{"formula": "Ba4Zr3TiO12", "sg": "I4mm, tetragonal", "xc": "HSE06", "volume of the unit cell [Å³]": 568.4, "number of atoms in the cell": 40}
{"formula": "CdCl2-type CdBr2", "xc": "SevenNet-0+D3(BJ) (machine-learned potential)", "unit cell volume (hexagonal axes) [Å³]": 263.1, "number of formula units Z": 3}
{"formula": "half-Heusler LiCdP", "xc": "HSE06", "cell volume [Å³]": 225.7, "number of formula units Z": 4, "volume per atom [Å³]": 18.81}
{"formula": "CaIr2B2", "sg": "I4/mmm, tetragonal", "xc": "PBE", "volume of the unit cell (Z = 2) [Å³]": 150.6}
{"formula": "Cs2FeF7", "sg": "I4/mmm, tetragonal", "xc": "r2SCAN+U", "cell volume V [Å³]": 360.6, "number of atoms in the cell": 20}
{"formula": "Zr2Nb2SnGe", "sg": "Cmcm, orthorhombic", "xc": "r²SCAN", "unit cell volume (24 atoms) [Å³]": 479.7, "volume per atom [Å³]": 19.99}
{"formula": "BaAu2O4", "sg": "Fmmm, orthorhombic", "xc": "r²SCAN", "volume of the conventional unit cell [Å³]": 492.0, "number of atoms in the cell": 28, "volume per atom [Å³]": 17.57}
{"formula": "UGeTe", "sg": "I4/mmm", "xc": "MACE-MPA-0 (machine-learned potential)", "unit cell volume [Å³]": 296.8, "number of formula units Z": 4}
{"formula": "U2PN2", "sg": "I4/mmm, tetragonal", "xc": "MACE-MPA-0 (machine-learned potential)", "unit cell volume (Z = 2) [Å³]": 160.5}
{"formula": "Mn3O5F", "sg": "P2/m, monoclinic", "xc": "r2SCAN+U", "unit cell volume (Z = 2) [Å³]": 177.1, "volume per atom [Å³]": 9.840}
{"formula": "Sc2RhAu6", "sg": "C2/m, monoclinic", "xc": "r²SCAN", "cell volume V [Å³]": 313.4, "number of atoms in the cell": 18}
{"formula": "NiClI", "sg": "R3m, rhombohedral", "xc": "optB88-vdW", "unit-cell volume (hexagonal axes, Z = 3) [Å³]": 222.0}
{"formula": "PdAs2", "sg": "Pa-3, cubic", "xc": "PBEsol", "cell volume V (12 atoms) [Å³]": 214.5, "volume per atom [Å³]": 17.87}
{"formula": "Sc2PCl3", "sg": "P4/mmm, tetragonal", "xc": "MACE-MPA-0 (machine-learned potential)", "unit cell volume [Å³]": 139.7, "number of formula units Z": 1, "volume per atom [Å³]": 23.28}
{"formula": "In2Al2SbAs3", "sg": "P-4m2, tetragonal", "xc": "LDA", "unit cell volume (8 atoms) [Å³]": 209.4}
{"formula": "Ta4SSe7", "sg": "P3m1, trigonal", "xc": "PBE+D3(BJ)", "cell volume V (12 atoms) [Å³]": 249.1}
{"formula": "Na2SiO3", "sg": "Cmc21, orthorhombic", "xc": "r²SCAN", "volume of the conventional unit cell (Z = 4) [Å³]": 304.7}
{"formula": "RaP2", "sg": "P21/c, monoclinic", "xc": "r2SCAN+rVV10", "unit cell volume (18 atoms) [Å³]": 508.7}
{"formula": "K3Mg2CdH9", "sg": "P-3m1, trigonal", "xc": "r²SCAN", "conventional cell volume (15 atoms) [Å³]": 196.2, "volume per atom [Å³]": 13.08}
{"formula": "Cd2SnCuO4", "sg": "P4mm, tetragonal", "xc": "LDA+U", "volume of the conventional unit cell [Å³]": 105.8, "number of atoms in the cell": 8}
{"formula": "Ca4SnSb3", "sg": "P3m1", "xc": "r²SCAN", "unit cell volume [Å³]": 260.8, "number of formula units Z": 1}
{"formula": "In3GaTa4O16", "sg": "C2, monoclinic", "xc": "HSE06", "unit-cell volume [Å³]": 562.7, "number of formula units Z": 2}
{"formula": "MgCd3Cu8", "sg": "P-4m2, tetragonal", "xc": "MACE-MPA-0 (machine-learned potential)", "unit cell volume [Å³]": 178.0, "number of formula units Z": 1, "volume per atom [Å³]": 14.83}
{"formula": "BaNiPb3", "sg": "I4mm, tetragonal", "xc": "LDA", "volume of the conventional unit cell (Z = 2) [Å³]": 263.9}